Simulation summary

formula; symmetry; functional; incompressibility [GPa]
Ba2O8Sn3; No. 186; r²SCAN; 94
F6LiRbTi; No. 149; GGA-PBEsol; 28
MoN4TiZr2; No. 10; PET-MAD-S 1.6 (machine-learned potential); 248
ErSrZn4; No. 191; r²SCAN; 54
B2S4Sr; No. 148; r²SCAN; 29
AlB2-type gadolinium disilicide; -; r²SCAN; 89
Ag3GaTe4; No. 121; PET-OMat-S (machine-learned potential); 40
GeRhTi; No. 189; PET-MAD-S 1.6 (machine-learned potential); 168
Cd5S2Se4Sn; No. 12; PET-MAD-S 1.6 (machine-learned potential); 62
C3V4; No. 65; PET-MAD-S 1.6 (machine-learned potential); 232
CoMn3Ti2; No. 194; r²SCAN; 94
Ba6O42Ta9Ti7; No. 143; r²SCAN; 150